Crystal	Space group	System	Theory	Remark	Result
SnCuTb3S7	P6_3, No. 173	Ni(Sn) center	r2SCAN with HSE06 band edges	further charges may be stable	zero phonon line (electron capture at charge -1) 1.37 eV; relaxation energy (electron capture at charge -1) 0.38 eV; mean phonon energy (electron capture at charge -1) 30 meV; lower bound on the Huang Rhys factor (electron capture at charge -1) 12.6; classical barrier to nonradiative capture (electron capture at charge -1) 0.66 eV; emission peak if radiative (electron capture at charge -1) 1.00 eV
Cd(C2H6OS)2(SCN)2	P-1, No. 2	-	r2SCAN+rVV10	-	mean Bader basin volume (N) 19.3 Å³; mean Bader basin volume (H) 5.9 Å³; mean Bader basin volume (Cd) 15.1 Å³; mean Bader basin volume (C) 10.8 Å³; mean Bader basin volume (O) 16.4 Å³; mean Bader basin volume (S) 23.4 Å³
Ta4Ga2N	Pbam	-	r2SCAN	-	colour CIELAB (L*) 76; colour CIELAB (a*) 1; colour CIELAB (b*) 0.00; colour CIELAB (C*) 1
ScMgHfFe	P4mm	-	r2SCAN	-	volume 20 Å³ per atom
PdP2	C2/c, No. 15	-	r2SCAN	-	mean phonon frequency (Pd) 161 cm-1; mean phonon frequency (P) 342 cm-1
Rb2MgO2	Ibam	-	r2SCAN	without LO-TO splitting	highest zone-center phonon frequency 544 cm⁻¹
(O2)Mn2F9	C2/c	-	r2SCAN+U+rVV10	-	bulk modulus 32 GPa
AlGa3Se3S	P3m1, No. 156	Cl(Se) center (site 6 of 6), 1/18 substitution	HSE06+D3(BJ)	-	calculated gap between filled and empty levels 0.000 eV; net spin moment of the cell 1 μB; largest spin moment on one atom 0.079 μB
BaSrZn2O2Te2	P3m1	holes	r2SCAN + spin-orbit coupling	-	Seebeck coefficient at 600 K (doping 1e+18 per cm³) 525 μV/K; Seebeck coefficient at 600 K (doping 1e+19 per cm³) 329 μV/K; Seebeck coefficient at 600 K (doping 1e+20 per cm³) 149 μV/K; Seebeck coefficient at 600 K (doping 1e+21 per cm³) 47 μV/K
Al2AgAu2Sr	P-3m1, No. 164	-	PBEsol	-	lowest optical phonon at the zone centre (negative if imaginary) 65.09 cm⁻¹
CrLiCl4	Imma, No. 74	-	r2SCAN+U	-	formation energy -1.6 eV per atom
InCu2Bi2O4S2	I4/mmm, No. 139	-	r2SCAN+rVV10	-	states at the Fermi level per eV per atom of its element (Bi 6s) 0.025; states at the Fermi level per eV per atom of its element (Bi 6p) 0.018; states at the Fermi level per eV per atom of its element (Cu 3d) 0.51; states at the Fermi level per eV per atom of its element (In 5s) 0.00; states at the Fermi level per eV per atom of its element (In 5p) 0.001; states at the Fermi level per eV per atom of its element (O 2p) 0.023
Al2ZnB6	P6/mmm, No. 191	-	PET-OMat-S (machine-learned potential)	-	elastic constant C44 8.75 GPa; Poisson's ratio (Hill average) 0.307
VTa2Zn2O8	C2/c, No. 15	-	r2SCAN+U	-	bulk over shear modulus 2.79; longitudinal sound speed 5.44 km/s; transverse sound speed 2.68 km/s; mean sound speed 3.01 km/s; Debye temperature 398 K; minimum lattice thermal conductivity 1.2 W/(m K)
LuBa2S3Br	P4/nmm, No. 129	-	HSE06	-	calculated band gap 3.3 eV
GaLiRb2F6	R-3m, No. 166	-	r2SCAN + spin-orbit coupling	-	valence spin splitting 0.00 meV; valence spin splitting coefficient α 0.00 eV Å; conduction spin splitting 0.00 meV; conduction spin splitting coefficient α 0.00 eV Å
Ni6CoZr2	C2/m, No. 12	-	r2SCAN + spin-orbit coupling	-	spin magnetisation 0.23 T
PuFr2Br6	P-3m1, No. 164	-	r2SCAN+rVV10 shifted to the HSE06 gap	-	calculated onset above band gap 0.02 eV; onset of direct absorption at 10 per μm 2.88 eV; direct absorption at 589 nm 0.00 per μm; efficiency of an ideal solar cell 0.5 μm thick by direct absorption 15.3 %
CuAu-ordered GaAlN2	P-4m2	-	a fit to the RPA's screening (on r2SCAN's bands)	-	inverse range of the screening 1.41 Å⁻¹
Sn2ScLiO6	R3, No. 146	-	HSE06	-	calculated band gap 4.4 eV
half-Heusler GaPtTa	-	valence-band holes	r2SCAN + spin-orbit coupling	The undoped crystal's own electrons and holes change the coefficient by 10 μV/K or more up to 10¹⁸ per cm³ at 900 K, and the second set's often at heavier doping and lower temperature too. Those values hang on the gap, and on giving electrons and holes the same relaxation time. HSE06 gives these bands a gap of 1.49 eV	Seebeck coefficient at 900 K (doping 1e+18 per cm³) 665 μV/K; Seebeck coefficient at 900 K (doping 1e+19 per cm³) 547 μV/K; Seebeck coefficient at 900 K (doping 1e+20 per cm³) 353 μV/K; Seebeck coefficient at 900 K (doping 1e+21 per cm³) 182 μV/K
Ca2Co3O8	P-1	-	r2SCAN+U	-	volume 11 Å³ per atom
CrB-type YGe(010) surface	-	top layer Y, then Ge	r2SCAN	-	outer atoms move out from slab middle (Y) -0.10 Å
C15 Laves phase BaPd2	Fd-3m	(111) surface, ending in Pd over Ba	r2SCAN	-	work function 2.4 eV